Pt₂SeTe₂ in R3̄m, #166; HSE06+D3; share of the heat-carrying phonons' scattering that is by four-phonon collisions at 300 K by the Boltzmann equation in HSE06 4.1 %; free path beyond which half of the heat is carried at 300 K by the Boltzmann equation in HSE06 40.7 nm; rise in the lattice thermal conductivity in HSE06 at 300 K with one isotope of each element 2.42 %
Bi₂FrNa₂Rb₃ in P3m1, #156; r²SCAN+rVV10 shifted to the HSE06 gap; refractive index at long wavelengths 2.89; electronic permittivity 8.34; refractive index at 589 nm 2.96; birefringence at long wavelengths 0.201; birefringence at 589 nm 0.188; onset of direct absorption at 1 per μm 0.58 eV